DFT results

According to HSE06, As on Al's site in amorphous LaAlO3 (mean over sites) (remark: this method failed its lab check; a learned potential made the glass) has an E(+2/0) - E_VBM of 2.28 eV and an E_CBM - E(+2/0) of 2.98 eV. According to r²SCAN+U shifted to the HSE06 gap, Li6Fe5O12 (C2) has a long-wavelength refractive index of 2.71, an ε_inf of 7.34, a n at 589 nm of 3.16, a Δn (long-wavelength limit) of 0.489, a birefringence at 589 nm of 1.375 and an E_onset (direct absorption, α = 1/μm) of 1.57 eV. At the r2SCAN level, α-FeSi2 deposited on AlGaAs2(001) shows a specific interfacial energy of 2.43 J/m2. At the r2SCAN level, monoclinic NaVTeO5 (P21/c, No. 14) shows an ε_inf of 3.89, an ε0 − ε∞ of 8.73, a refractive index of 1.97, a linear birefringence of 0.204, an optical reflectivity at photon energies below Eg of 0.107 and an electronic polarizability αe of 13.0 Å³ per formula unit. At the r²SCAN+rVV10 with HSE06 band edges level, Cu vacancy in CuC2N3 (Cmcm) shows an E_ZPL (electron capture, initial charge 0) of 2.01 eV, a reorganization energy for electron capture by the q = 0 defect of 0.28 eV, a mean phonon energy ħω for electron capture at q = 0 of 108 meV, a classical barrier for nonradiative electron capture in the 0 charge state of 2.73 eV, an Eem (radiative e⁻ capture, initial charge 0) of 1.74 eV and an emission FWHM at room temperature for electron capture in charge state 0 of 0.41 eV. According to PBEsol, with HSE06's band energies, GaAlP2 (I-42d) (carriers: holes) has a ρ_acoustic/ρ_total for holes, to the nearest 5% of 20 % and a hole DOS effective mass from the HSE06 band structure of 1.12 mₑ. At the r2SCAN level, Ni4Ru3Al (Pmmm) shows an electronic density of states near the Fermi level (within about 0.2 eV) of 1.115 states/eV per atom. According to r²SCAN+rVV10, cubic Sn4PoSe3 (Pm-3m, No. 221) has a density ρ of 6.63 g/cc, an energy above the lowest-energy combination of other phases of 88 meV per atom, a cohesive energy of 3.36 eV per atom and a D(EF) of 0.03 per eV per atom. At the r²SCAN+rVV10 with HSE06 band edges level, a Na substitutional on Sb in orthorhombic Sb2Se3 (site 4c at 0.03 0.25 0.17, in the growth that favours it most) (remark: further charges may be stable) shows a defect formation energy at the valence band maximum (q = 0) of 0.76 eV, a defect formation energy at the valence band maximum (q = -1) of 1.41 eV and a defect formation energy at the valence band maximum (q = -2) of 1.45 eV. At the SevenNet-l3i5 (machine-learned potential) level, monoclinic Cd3Hg3TeS3Se2 (Cm, No. 8) shows a bulk elastic modulus of 46 GPa. At the r²SCAN+rVV10 with HSE06 band edges level, a Rh substitutional on Mo in 2H-MoS2 (P63/mmc, No. 194) shows an E(+1/0) - E_VBM of 0.35 eV, an E_CBM - E(+1/0) of 1.13 eV, an E(0/−1) - E_VBM of 0.77 eV, an E_CBM - E(0/−1) of 0.71 eV, an E(−1/−2) - E_VBM of 1.41 eV and an E_CBM - E(−1/−2) of 0.07 eV. At the r2SCAN level, orthorhombic ZrCoP (Pnma, No. 62) shows an absolute value of eQV_zz/h at the cobalt nucleus of 19.8 MHz, a highest ν_NQR(Co) of 4.21 MHz, an electric field gradient Vzz at P of 3.37 ×10²¹ V/m² and a (Vxx − Vyy)/Vzz at the P site of 0.02. According to r2SCAN, trigonal NaPbScF6 (P-31c, No. 163) has an energy spacing of the two uppermost valence bands of 0.50 eV. According to r2SCAN, trigonal Li3CeSb2 (P-3m1, No. 164) (+3.6% shear strain between [11-20] and [1-100]) has a largest local spin magnetic moment μ_spin of 1.013 μ_B, a median optical transition energy of 2.871 eV, an E_strained − E_unstrained of 3.694 meV per atom and a shear stress τ of 1.435 GPa. According to r2SCAN, hexagonal La6NiGe2 (P-62m, No. 189) has a N_5d(EF) of La in states/(eV·La atom) of 1.18, a N_4f(EF) of La in states/(eV·La atom) of 0.14, a N_3d(EF) of Ni in states/(eV·Ni atom) of 0.70, a N_4s(EF) of Ge in states/(eV·Ge atom) of 0.016 and a N_4p(EF) of Ge in states/(eV·Ge atom) of 0.23. According to r2SCAN, orthorhombic La2Zn3Si6 (Cmcm, No. 63) has a bare plasma frequency ωpl of 2.35 eV, an rms electron group velocity at EF of 4.01 ×10⁵ m/s, a product of resistivity and mean free path of 39.9 ×10⁻¹⁶ Ω m², a minimum plasma energy ħω_p of 1.61 eV, a highest plasma frequency ωp in any direction of 2.67 eV and a resistivity scaling figure of merit ρλ for the best axis of 32.2 ×10⁻¹⁶ Ω m². According to HSE06, orthorhombic Cs3AuCl2 (Immm, No. 71) has a calculated Eg (direct) of 3.73 eV, a calculated Eg^SOC of 3.64 eV and a calculated smallest direct gap including spin–orbit coupling (SOC) of 3.64 eV. According to r2SCAN, tetragonal Y4RuPt3 (P4/mmm, No. 123) has an Y 4d electron count per atom (filled states) of 2.0, a band center ε_4d − EF of occupied Y states of -2.79 eV, a Ru 4d electron count per atom (filled states) of 7.5, a band center ε_4d − EF of occupied Ru states of -1.73 eV, a Pt 5d electron count per atom (filled states) of 9.0 and a band center ε_5d − EF of occupied Pt states of -3.49 eV. At the r²SCAN+rVV10 shifted to the HSE06 gap level, Cd4PoSe3 (Pmm2) shows an index of refraction along a at a wavelength of 589 nm of 2.80, a b-axis refractive index at 589 nm of 2.83 and a RI at 589 nm (along c) of 2.84. At the r²SCAN+U level, triclinic Ca5Y7Al16Cr2Si2O48 (P1, No. 1) shows a ΔHf of -3.42 eV per atom. According to r²SCAN+U+rVV10, Li2CrSi4O10 (P-1) has a shear elastic modulus of 34 GPa and a Young's modulus (Y) of 85 GPa. According to r2SCAN, orthorhombic MgMnVS4 (Imm2, No. 44) has a bare plasma frequency ωpl of 1.26 eV, an rms electron group velocity at EF of 1.78 ×10⁵ m/s, a product of resistivity and mean free path of 60.0 ×10⁻¹⁶ Ω m², a minimum plasma energy ħω_p of 1.08 eV, a highest plasma frequency ωp in any direction of 1.45 eV and a resistivity scaling figure of merit ρλ for the best axis of 47.3 ×10⁻¹⁶ Ω m². According to r²SCAN with spin–orbit coupling, valence-band holes in monoclinic SrGe2O5 (C2/c, No. 15) has a Seebeck coefficient at 900 K and a carrier concentration of 1e+18 cm⁻³ of 811 μV/K, a Seebeck coefficient at 900 K and a carrier concentration of 1e+19 cm⁻³ of 612 μV/K, a Seebeck coefficient at 900 K and a carrier concentration of 1e+20 cm⁻³ of 414 μV/K and a Seebeck coefficient at 900 K and a carrier concentration of 1e+21 cm⁻³ of 214 μV/K. At the r²SCAN+rVV10 level, glassy aluminum zirconium titanium oxide (Zr/(Al+Zr+Ti) = 0.19, Ti/(Al+Zr+Ti) = 0.05) (remark: a learned potential made the glass) shows a density ρ of 3.76 g/cc. At the r²SCAN+rVV10 level, glassy Ge–Sb–Te–Se (50 at.% Ge, 5 at.% Sb, 18 at.% Te and 27 at.% Se) (remark: a learned potential made the glass; this method failed its lab check; its conductivities tend to be low) shows an Allen–Feldman thermal conductivity κAF at T = 600 K of 0.186 W/mK. According to r²SCAN+rVV10, rhombohedral KHoS2 (R-3m, No. 166) has a ratio of bulk modulus to shear modulus of 1.53, a longitudinal wave velocity of 4.64 km s⁻¹, a transverse wave speed cT of 2.74 km s⁻¹, a mean acoustic wave velocity of 3.04 km s⁻¹, a TD of 309 K and a minimal lattice thermal conductivity (k_min) of 0.66 W/mK. According to LAK, tetragonal SnGeSi5C (I-4, No. 82) has a hole effective mass (harmonic mean over directions) of 0.680 mₑ. At the PET-OMat-S+D3(BJ) (machine-learned potential) level, cubic LiTaRhTl (F-43m, No. 216) shows a bulk elastic modulus of 156 GPa. At the r²SCAN, against HSE06's band edges level, S at an interstitial site in cubic La3Al5O12 (Ia-3d, No. 230) shows a donor energy level below the bottom of the conduction band of 2.89 eV, an acceptor level above the VBM of 3.63 eV and an energy separation between the deepest defect level and the nearest band edge of 2.32 eV. According to dielectric-dependent PBE0, a 4H-SiC channel with an a-Mg0.6Y0.4O1.2 dielectric (remark: a learned potential made the glass) has a calculated Eg,ins of 5.739 eV. According to r²SCAN shifted to the HSE06 gap, orthorhombic CsPaB2O6 (Pmn21, No. 31) has an E_onset (direct absorption, α = 1/μm) of 5.74 eV, a calculated optical absorption onset relative to Eg of 0.48 eV, an E_onset (direct absorption, α = 10/μm) of 5.89 eV, a direct optical absorption coefficient α at λ = 589 nm of 0.00 per μm and a theoretical maximum power conversion efficiency of a 0.5 μm thick solar cell from direct absorption of 0.0 %. At the r2SCAN level, orthorhombic Fe3Ni4Pd (Pmma, No. 51) shows a magnetic moment of 1.50 μB per atom.